Crystal  Symmetry  Functional  Result
orthorhombic Au<sub>2</sub>Nb<sub>3</sub>Ta  Amm2  hybrid DFT (HSE06)  volume of the conventional unit cell (12 atoms) 209.9 Å³
NbP  I41md  DFT-PBEsol  cell volume V 124.3 Å³; number of atoms in the cell 8
tetragonal silver gallium telluride (AgGaTe<sub>2</sub>)  P-4m2  N12  unit-cell volume 121.1 Å³; number of atoms in the cell 4; volume per atom 30.29 Å³
triclinic thallium tricyanomethanide (TlC<sub>4</sub>N<sub>3</sub>)  P-1  DFT (r2SCAN)  unit cell volume (16 atoms) 302.6 Å³
MgMn2As2  P-3m1  r²SCAN+rVV10  unit cell volume 96.25 Å³; number of atoms in the cell 5
tetragonal NiTiZr<sub>2</sub>  P4/mmm  SOGGA  unit cell volume (Z = 1) 69.82 Å³; volume per atom 17.45 Å³
W2Se2STe  Cm  r²SCAN+rVV10  unit cell volume 512.5 Å³; number of formula units Z 4; volume per atom 21.35 Å³
NaBiS2  Fdd2  PET-OMAD-S (machine-learned potential)  unit cell volume (32 atoms) 742.1 Å³; volume per atom 23.19 Å³
CoPd2Mn  Cm  DFT-PBE  unit cell volume 112.7 Å³; number of formula units Z 2
monoclinic Cl<sub>6</sub>Na<sub>2</sub>Pt  P2<sub>1</sub>/c  r²SCAN+rVV10  cell volume (Z = 2) 404.5 Å³
rhombohedral Al<sub>2</sub>Cu<sub>5</sub>Ni  R-3m  MACE-MPA-0 (machine-learned potential)  conventional cell volume (hexagonal axes, 24 atoms) 295.0 Å³; volume per atom 12.29 Å³
tetragonal AsIZn<sub>2</sub>  I-42d  SevenNet-0 (machine-learned potential)  cell volume V (Z = 4) 459.9 Å³